Computed values

Crystal & Space group & Method & Unit cell volume [Å³] & Number of atoms in the cell \\
\hline
wurtzite CdTe & P63mc & vdW-DF-cx & 137.3 & 4 \\
monoclinic Ti$_{10}$O$_{19}$ & C2/m & r²SCAN & 689.0 & 58 \\